First-principles data

NbRhSi in Pnma by r²SCAN -> energy above the convex hull 0.0 meV/atom, cohesive energy 6.45 eV per atom, N(E$_F$) 0.19 per eV per atom, bare electronic specific heat coefficient γ 1.35 mJ/(mol K²), theoretical density 8.47 g/cm³
Ba$_4$AmO$_5$ in I4, no. 79 by r²SCAN -> energy above the convex hull 22 meV/atom, cohesive energy 5.21 eV per atom, N(E$_F$) 0.17 per eV per atom, bare electronic specific heat coefficient γ 4.0 mJ/(mol K²), theoretical density 7.13 g/cm³, ΔE$_f$ with SOC -2.754 eV per atom
BaYAgSe3 in Cmcm by r²SCAN -> lowest zone-center optical phonon frequency (negative if imaginary) 46.46 cm^-1, α$_V$/3 (300 K) 16.41 ppm/°C, thermodynamic Grüneisen parameter γ$_{th}$ at 300 K 1.579, isobaric heat capacity C$_p$ at T = 300 K 148.74 J/(mol K), S(298.15 K) 256.02 J/(mol K)
V$_5$Mn$_4$Ir in P4/mmm, no. 123 by r²SCAN -> energy above the convex hull 61 meV/atom, cohesive energy 4.61 eV per atom, N(E$_F$) 0.58 per eV per atom, bare electronic specific heat coefficient γ 13.7 mJ/(mol K²), theoretical density 8.23 g/cm³, ΔE$_f$ with SOC -0.272 eV per atom
ZrTi$_2$B$_2$ in I4/mmm, no. 139 by PBEsol+DMFT -> electronic specific heat coefficient C$_{el}$/T 10.635 mJ/(mol K²)
Fe2AlSi in Pm-3m by r²SCAN -> energy above the convex hull 29 meV/atom, cohesive energy 4.65 eV per atom, N(E$_F$) 0.65 per eV per atom, bare electronic specific heat coefficient γ 6.08 mJ/(mol K²), theoretical density 6.44 g/cm³
Zr$_8$FeIr$_3$ in C222, no. 21 by r²SCAN -> energy above the convex hull 52 meV/atom, cohesive energy 6.51 eV per atom, N(E$_F$) 0.79 per eV per atom, bare electronic specific heat coefficient γ 22.4 mJ/(mol K²), theoretical density 9.38 g/cm³, ΔE$_f$ with SOC -0.548 eV per atom
Ca2Bi3 in Immm by r²SCAN+rVV10 -> energy above the convex hull 25 meV/atom, cohesive energy 3.15 eV per atom, N(E$_F$) 0.48 per eV per atom, bare electronic specific heat coefficient γ 5.65 mJ/(mol K²), theoretical density 7.38 g/cm³, ΔE$_f$ with SOC -0.722 eV per atom
Ca$_2$MnRh$_3$ in R$\bar{3}$m, no. 166 by r²SCAN -> energy above the convex hull 0.0 meV/atom, cohesive energy 4.40 eV per atom, N(E$_F$) 0.46 per eV per atom, bare electronic specific heat coefficient γ 6.42 mJ/(mol K²), theoretical density 6.87 g/cm³
GeRuSe in Pmn2$_1$, no. 31, temperature: 300 by self-consistent phonons (a learned potential corrected by r²SCAN+rVV10, on DFT's structure as the potential relaxed it when warm) -> S$_{vib}$ (300 K, SCPH, r2SCAN-corrected MLIP) 85.8 J/(mol K), SCPH stabilisation temperature with a machine-learned force field corrected to the r2SCAN level 0.0 K, anharmonicity measure σ^A at 300 K without zero-point motion (SCPH, r2SCAN-corrected potential) 0.15
scandium orthotantalate (ScTaO4) in P2$_1$/c, no. 14 by PET-OMAD-S (machine-learned potential) -> lowest zone-center optical phonon frequency (negative if imaginary) 78.35 cm^-1, α$_V$/3 (300 K) 4.335 ppm/°C, thermodynamic Grüneisen parameter γ$_{th}$ at 300 K 0.956, isobaric heat capacity C$_p$ at T = 300 K 114.96 J/(mol K), S(298.15 K) 114.18 J/(mol K)
CrNiP$_2$ in Pmc2$_1$, no. 26 by r²SCAN -> energy above the convex hull 44 meV/atom, cohesive energy 4.22 eV per atom, N(E$_F$) 0.31 per eV per atom, bare electronic specific heat coefficient γ 2.88 mJ/(mol K²), theoretical density 5.83 g/cm³
Yb2AlSbO6 in I4/m by r²SCAN -> energy above the convex hull 263 meV/atom, cohesive energy 5.42 eV per atom, N(E$_F$) 0.70 per eV per atom, bare electronic specific heat coefficient γ 16.4 mJ/(mol K²), theoretical density 8.64 g/cm³, ΔE$_f$ with SOC -2.687 eV per atom
CuZrNS in R$\bar{3}$m, no. 166 by r²SCAN -> heat capacity at 50 K and constant volume 19.2 J/(mol K), heat capacity at 100 K and constant volume 44.8 J/(mol K), heat capacity at 200 K and constant volume 72.0 J/(mol K), heat capacity at 298 K and constant volume 84.0 J/(mol K), heat capacity at 600 K and constant volume 95.2 J/(mol K), heat capacity at 1000 K and constant volume 98.0 J/(mol K)
Pd$_6$CuNiZn$_4$ in I4/mmm, no. 139 by PBEsol+DMFT -> electronic specific heat coefficient C$_{el}$/T 22.50 mJ/(mol K²)
rock-salt caesium hydride (CsH) in Fm$\bar{3}$m, no. 225 by r²SCAN+rVV10 -> heat capacity at 50 K and constant volume 21.8 J/(mol K), heat capacity at 100 K and constant volume 24.8 J/(mol K), heat capacity at 200 K and constant volume 32.8 J/(mol K), heat capacity at 298 K and constant volume 39.2 J/(mol K), heat capacity at 600 K and constant volume 46.6 J/(mol K), heat capacity at 1000 K and constant volume 48.6 J/(mol K) [experiment: heat capacity = 40.6 J/(mol K) (298 K)]
Ag$_2$InAlSe$_4$ in I$\bar{4}$, no. 82 by r²SCAN+rVV10 -> heat capacity at 50 K and constant volume 84.0 J/(mol K), heat capacity at 100 K and constant volume 137.6 J/(mol K), heat capacity at 200 K and constant volume 176.8 J/(mol K), heat capacity at 298 K and constant volume 188.0 J/(mol K), heat capacity at 600 K and constant volume 196.8 J/(mol K), heat capacity at 1000 K and constant volume 198.4 J/(mol K)
NaTl-type LiZn in Fd$\bar{3}$m, no. 227 by r²SCAN -> energy above the convex hull 0.0 meV/atom, cohesive energy 1.73 eV per atom, N(E$_F$) 0.29 per eV per atom, bare electronic specific heat coefficient γ 1.38 mJ/(mol K²), theoretical density 4.24 g/cm³
Ti$_4$Fe$_3$Ni in Pmmm, no. 47 by r²SCAN -> energy above the convex hull 17 meV/atom, cohesive energy 4.93 eV per atom, N(E$_F$) 0.54 per eV per atom, bare electronic specific heat coefficient γ 10.16 mJ/(mol K²), theoretical density 6.54 g/cm³
C$_2$H$_6$MnO$_6$P$_2$ in P$\bar{1}$, no. 2 by r²SCAN+rVV10 -> entropy of lattice vibrations at 50 K 14 J/(mol K), entropy of lattice vibrations at 100 K 53 J/(mol K), entropy of lattice vibrations at 200 K 133 J/(mol K), entropy of lattice vibrations at 298 K 202 J/(mol K), entropy of lattice vibrations at 600 K 376 J/(mol K), entropy of lattice vibrations at 1000 K 542 J/(mol K)
Pd3Au2Zn2 in R-3m by r²SCAN -> energy above the convex hull 85 meV/atom, cohesive energy 3.47 eV per atom, N(E$_F$) 0.28 per eV per atom, bare electronic specific heat coefficient γ 4.69 mJ/(mol K²), theoretical density 12.41 g/cm³, ΔE$_f$ with SOC -0.316 eV per atom
La$_6$N$_3$SeS$_2$ in C2/m, no. 12 by r²SCAN -> energy above the convex hull 17 meV/atom, cohesive energy 5.82 eV per atom, N(E$_F$) 0.41 per eV per atom, bare electronic specific heat coefficient γ 11.6 mJ/(mol K²), theoretical density 6.33 g/cm³
TlPd2TiO5 in Pmmm by PET-MAD, harmonic, on a structure that the potential relaxed and DFT didn't -> first phononic band gap edge ratio from a machine-learned interatomic potential (upper/lower, 1 when there is no gap) 1.05, zero-point energy from a machine-learned potential 59.6 meV/atom, S$_{vib}$ (298 K, MLIP) 209.7 J/(mol K)
Y3Rh2Ag in P4/mmm, (101) surface, 9.7 Å film by PBEsol+DMFT -> electronic specific heat coefficient C$_{el}$/T 12.378 mJ/(mol K²)
FeGa$_2$Al$_6$ in P$\bar{6}$2m, no. 189 by PBEsol+DMFT -> electronic specific heat coefficient C$_{el}$/T 14.283 mJ/(mol K²)
UNpMnFe in F-43m by r²SCAN -> energy above the convex hull 0.0 meV/atom, cohesive energy 4.49 eV per atom, N(E$_F$) 1.08 per eV per atom, bare electronic specific heat coefficient γ 10.16 mJ/(mol K²), theoretical density 14.91 g/cm³, ΔE$_f$ with SOC -0.059 eV per atom
V-phase Nb$_4$Ni$_4$Si$_7$ by r²SCAN -> energy above the convex hull 0.0 meV/atom, cohesive energy 5.79 eV per atom, N(E$_F$) 0.43 per eV per atom, bare electronic specific heat coefficient γ 15.3 mJ/(mol K²), theoretical density 6.80 g/cm³
Y$_3$Zn$_9$Ge$_2$ in Immm, no. 71 by r²SCAN -> energy above the convex hull 111 meV/atom, cohesive energy 2.78 eV per atom, N(E$_F$) 0.29 per eV per atom, bare electronic specific heat coefficient γ 9.5 mJ/(mol K²), theoretical density 6.68 g/cm³
sodium indate (NaInO2) in R$\bar{3}$m, no. 166 by PBEsol -> lowest zone-center optical phonon frequency (negative if imaginary) 146.7 cm^-1, α$_V$/3 (300 K) 13.97 ppm/°C, α$_{⊥c}$(300 K) 10.31 ppm/°C, α$_c$ at 300 K 21.30 ppm/°C, thermodynamic Grüneisen parameter γ$_{th}$ at 300 K 1.433, isobaric heat capacity C$_p$ at T = 300 K 85.52 J/(mol K)
amorphous Sn-Zn-Ga-O (cation ratio Sn:Zn:Ga = 41:34:25) by r²SCAN+rVV10 (remark: a learned potential made the glass) -> lattice vibrational entropy at 300 K 2.48 k_B per atom, ZPVE 66.1 meV/atom
RuBr3 in P63/mcm by r²SCAN+rVV10 -> heat capacity at 50 K and constant volume 37.2 J/(mol K), heat capacity at 100 K and constant volume 68.8 J/(mol K), heat capacity at 200 K and constant volume 89.6 J/(mol K), heat capacity at 298 K and constant volume 94.8 J/(mol K), heat capacity at 600 K and constant volume 98.4 J/(mol K), heat capacity at 1000 K and constant volume 99.2 J/(mol K)
NbRuGe in P$\bar{6}$2m, no. 189 by r²SCAN -> energy above the convex hull 24 meV/atom, cohesive energy 5.98 eV per atom, N(E$_F$) 0.75 per eV per atom, bare electronic specific heat coefficient γ 5.31 mJ/(mol K²), theoretical density 9.58 g/cm³